Calculated properties

| compound | space group | theory | single-axis r.m.s. amplitude of vibration of N at 0 K [pm] | single-axis r.m.s. amplitude of vibration of N at 300 K [pm] | single-axis r.m.s. amplitude of vibration of Mg at 0 K [pm] | single-axis r.m.s. amplitude of vibration of Mg at 300 K [pm] | single-axis r.m.s. amplitude of vibration of Si at 0 K [pm] | single-axis r.m.s. amplitude of vibration of Si at 300 K [pm] |
|---|---|---|---|---|---|---|---|---|
| tetragonal MgGa2SiN4 | I-42m | r²SCAN | 4.8 | 6.1 | 4.8 | 6.7 | 3.8 | 5.2 |